Simulation summary

r2SCAN gives MnAu6Zn2 [#15] an energy above hull of 36 meV/atom, a cohesive energy of 3.15 eV/atom, a states at Fermi level of 0.23 per eV per atom, an unenhanced Sommerfeld coefficient of 4.86 mJ/(mol K²), a density of 15.11 g/cm³ and a formation energy with spin-orbit coupling of -0.191 eV/atom. r2SCAN gives ordered Ba0.25Sr0.75Al2 [#160] an energy above hull of 37 meV/atom, a cohesive energy of 3.28 eV/atom, a states at Fermi level of 0.49 per eV per atom, an unenhanced Sommerfeld coefficient of 3.42 mJ/(mol K²) and a density of 3.55 g/cm³. r2SCAN gives CaLa2Zn [#99] an energy above hull of 59 meV/atom, a cohesive energy of 2.98 eV/atom, a states at Fermi level of 1.02 per eV per atom, an unenhanced Sommerfeld coefficient of 9.64 mJ/(mol K²) and a density of 4.91 g/cm³. r2SCAN+rVV10 predicts that K2Pa2PuSe6 [C2/m] has an energy above hull of 41 meV/atom, a cohesive energy of 4.91 eV/atom, a states at Fermi level of 0.36 per eV per atom, an unenhanced Sommerfeld coefficient of 9.5 mJ/(mol K²), a density of 5.85 g/cm³ and a formation energy with spin-orbit coupling of -1.663 eV/atom. As measured, LaP (Fm-3m) has a cohesive energy of 1050 kJ/mol (heats of formation), a Sommerfeld coefficient of 0.8 mJ/(mol K²) (specific heat) and a density of 5.22 g/cm³. r2SCAN+rVV10 predicts that LaP [#194] has an energy above hull of 111 meV/atom, a cohesive energy of 5.60 eV/atom, a states at Fermi level of 0.07 per eV per atom, an unenhanced Sommerfeld coefficient of 0.32 mJ/(mol K²) and a density of 5.17 g/cm³. r2SCAN gives RuGa6 [#63] an energy above hull of 119 meV/atom, a cohesive energy of 3.44 eV/atom, a states at Fermi level of 0.21 per eV per atom, an unenhanced Sommerfeld coefficient of 3.43 mJ/(mol K²) and a density of 7.66 g/cm³. r2SCAN gives Sr3Ga2Sn4 [#12] an energy above hull of 45 meV/atom, a cohesive energy of 3.26 eV/atom, a states at Fermi level of 0.12 per eV per atom, an unenhanced Sommerfeld coefficient of 2.43 mJ/(mol K²), a density of 5.46 g/cm³ and a formation energy with spin-orbit coupling of -0.580 eV/atom. r2SCAN predicts that V5RhPd4 [#123] has an energy above hull of 73 meV/atom, a cohesive energy of 4.78 eV/atom, a states at Fermi level of 0.80 per eV per atom, an unenhanced Sommerfeld coefficient of 18.9 mJ/(mol K²) and a density of 9.23 g/cm³. r2SCAN gives La3Zn2Ga [P4/mmm] an energy above hull of 32 meV/atom, a cohesive energy of 3.35 eV/atom, a states at Fermi level of 0.97 per eV per atom, an unenhanced Sommerfeld coefficient of 13.80 mJ/(mol K²) and a density of 6.42 g/cm³. r2SCAN predicts that Hf4FeN2 [Cmcm] has an energy above hull of 29 meV/atom, a cohesive energy of 6.85 eV/atom, a states at Fermi level of 0.38 per eV per atom, an unenhanced Sommerfeld coefficient of 6.23 mJ/(mol K²), a density of 13.09 g/cm³ and a formation energy with spin-orbit coupling of -1.185 eV/atom. r2SCAN+rVV10 predicts that LaGaBi2 [#123] has an energy above hull of 125 meV/atom, a cohesive energy of 3.66 eV/atom, a states at Fermi level of 0.56 per eV per atom, an unenhanced Sommerfeld coefficient of 5.32 mJ/(mol K²), a density of 9.26 g/cm³ and a formation energy with spin-orbit coupling of -0.569 eV/atom. r2SCAN predicts that InSnF6 [Fm-3m] has an energy above hull of 123 meV/atom, a cohesive energy of 3.95 eV/atom, a states at Fermi level of 0.17 per eV per atom, an unenhanced Sommerfeld coefficient of 3.12 mJ/(mol K²), a density of 3.90 g/cm³ and a formation energy with spin-orbit coupling of -2.578 eV/atom. r2SCAN gives SrPd5Ge2 [Immm] an energy above hull of 4 meV/atom, a cohesive energy of 4.38 eV/atom, a states at Fermi level of 0.41 per eV per atom, an unenhanced Sommerfeld coefficient of 7.76 mJ/(mol K²) and a density of 8.87 g/cm³. r2SCAN+U+rVV10 gives Rb3TlMn2Br9 [#164] an energy above hull of 52 meV/atom, a states at Fermi level of 0.15 per eV per atom, an unenhanced Sommerfeld coefficient of 5.2 mJ/(mol K²), a density of 4.39 g/cm³ and a formation energy with spin-orbit coupling of -1.415 eV/atom. r2SCAN gives NbMoIr6 [#187] an energy above hull of 0.0 meV/atom, a cohesive energy of 7.38 eV/atom, a states at Fermi level of 0.46 per eV per atom, an unenhanced Sommerfeld coefficient of 8.56 mJ/(mol K²), a density of 19.08 g/cm³ and a formation energy with spin-orbit coupling of -0.516 eV/atom. r2SCAN predicts that La2Zn [Pnma] has an energy above hull of 0.0 meV/atom, a cohesive energy of 3.35 eV/atom, a states at Fermi level of 0.65 per eV per atom, an unenhanced Sommerfeld coefficient of 4.56 mJ/(mol K²) and a density of 6.44 g/cm³. r2SCAN gives W4Rh5Zn [#123] an energy above hull of 30 meV/atom, a cohesive energy of 6.28 eV/atom, a states at Fermi level of 0.45 per eV per atom, an unenhanced Sommerfeld coefficient of 10.6 mJ/(mol K²), a density of 15.2 g/cm³ and a formation energy with spin-orbit coupling of -0.218 eV/atom. r2SCAN+rVV10 predicts that Rb3Ce2ThS6 [#12] has an energy above hull of 19 meV/atom, a cohesive energy of 5.06 eV/atom, a states at Fermi level of 0.62 per eV per atom, an unenhanced Sommerfeld coefficient of 17.4 mJ/(mol K²), a density of 4.55 g/cm³ and a formation energy with spin-orbit coupling of -2.060 eV/atom. r2SCAN+rVV10 predicts that Y6RhSb2 [P-62m] has an energy above hull of 9 meV/atom, a cohesive energy of 5.05 eV/atom, a states at Fermi level of 0.48 per eV per atom, an unenhanced Sommerfeld coefficient of 10.08 mJ/(mol K²), a density of 6.00 g/cm³ and a formation energy with spin-orbit coupling of -0.882 eV/atom. r2SCAN predicts that CoGe4 [P3121] has an energy above hull of 141 meV/atom, a cohesive energy of 3.95 eV/atom, a states at Fermi level of 0.22 per eV per atom, an unenhanced Sommerfeld coefficient of 2.55 mJ/(mol K²) and a density of 7.19 g/cm³. r2SCAN gives TiTaGe2Sb2 [#99] an energy above hull of 4 meV/atom, a cohesive energy of 4.59 eV/atom, a states at Fermi level of 0.32 per eV per atom, an unenhanced Sommerfeld coefficient of 4.50 mJ/(mol K²), a density of 9.05 g/cm³ and a formation energy with spin-orbit coupling of -0.338 eV/atom. r2SCAN gives Sm2AlGe6 [C2/m] an energy above hull of 29 meV/atom, a states at Fermi level of 0.24 per eV per atom, an unenhanced Sommerfeld coefficient of 5.13 mJ/(mol K²) and a density of 6.80 g/cm³. r2SCAN+rVV10 gives MnSbTe3 [#62] an energy above hull of 25 meV/atom, a cohesive energy of 3.03 eV/atom, a states at Fermi level of 0.26 per eV per atom, an unenhanced Sommerfeld coefficient of 3.10 mJ/(mol K²), a density of 6.29 g/cm³ and a formation energy with spin-orbit coupling of -0.270 eV/atom. r2SCAN predicts that Tl3Mn2ScSe6 [#12] has an energy above hull of 31 meV/atom, a cohesive energy of 3.57 eV/atom, a states at Fermi level of 0.38 per eV per atom, an unenhanced Sommerfeld coefficient of 10.8 mJ/(mol K²), a density of 6.97 g/cm³ and a formation energy with spin-orbit coupling of -0.877 eV/atom.